{"formula": "RbSm(CO3)2", "sg": "C2/c", "case": "(110) surface, O-terminated, with Rb beneath, from the bulk band edges", "xc": "HSE06", "remark": "4f levels left out", "surface ionization energy [eV]": 7.65}
{"formula": "SrSnSeO6", "sg": "P312", "xc": "PBEsol+D3(BJ)", "formation energy per atom [eV per atom]": -1.58}
{"formula": "silicon aluminum hafnium oxide glass (Al/(Si+Al+Hf) = 0.31, Hf/(Si+Al+Hf) = 0.29)", "xc": "r²SCAN+rVV10", "remark": "a learned potential made the glass", "electronic dielectric constant εel": 2.94, "zero-frequency dielectric constant": 8.65}
{"formula": "AuSn3As2", "sg": "Immm", "xc": "r2SCAN", "shortest Sn–As distance [Å]": 2.84, "shortest Au–Sn distance [Å]": 2.86}
{"formula": "La6Sn2AsTe3", "sg": "C2/m", "xc": "r²SCAN+rVV10", "formation energy per atom [eV per atom]": -1.58}
{"formula": "β-manganese(IV) oxide", "expt.": "band gap = 0.25 eV (pyrolusite)", "xc": "HSE06", "calculated bandgap [eV]": 2.20}
{"formula": "In2S2Se", "sg": "I4_1md", "xc": "LDA", "CBM effective mass [m0]": 0.22}
{"formula": "PtSnS4", "sg": "C2/m", "xc": "r²SCAN with spin–orbit coupling", "r2SCAN band gap with spin-orbit coupling [eV]": 1.44}
{"formula": "Eu/In2AsP (110) interface", "xc": "r²SCAN with HSE06 band edges", "remark": "this method failed a lab check: a barrier's change between two contacts on one III–V crystal; this method failed a lab check: a barrier's change between two nitrides or other such compounds on Si or Ge", "Schottky barrier to the conduction band [eV]": 0.05, "Schottky barrier to the valence band [eV]": 0.70}
{"formula": "chalcopyrite zinc germanium diphosphide", "case": "Bi incorporated on the Ge sublattice (Bi_Ge)", "xc": "the study of a defect (r²SCAN, against HSE06's band edges)", "defect formation energy E_f (EF at midgap, most favorable chemical potentials) [eV]": 2.06}
{"formula": "Ba3GaSb2O9", "sg": "P-3m1", "xc": "r2SCAN", "N(EF) with SOC [per eV per atom]": 0.05}
{"formula": "UCoP2", "sg": "P4/nmm", "case": "+3% axial strain in the [001] direction", "xc": "LDA", "remark": "doubtful", "cell volume per atom [Å3/atom]": 14.8}